First-principles data

DFT (r2SCAN) gives In3S4 in R-3m a difference in reflectivity between polarization directions at a wavelength of 633 nm of 26 points.

DFT (r2SCAN) predicts that ZrTa3N4 in Pm-3m has a difference in reflectivity between polarization directions at a wavelength of 633 nm of 0 points, a ⟨ε_2^inter⟩ (λ = 800–2500 nm) of 15.0, an average 700–1350 nm optical absorption per particle volume for a small spherical nanoparticle in water of 0.48 μm² per μm³ and an average 400–700 nm optical absorption per particle volume for a small spherical nanoparticle in water of 13.4 μm² per μm³.

DFT-PBEsol predicts that La4SbTe2 in I-42d (wavelength: 633, thickness: 10) has a difference in reflectivity between polarization directions at a wavelength of 633 nm of 1 points and a color coordinate difference a* − b* of 7.2.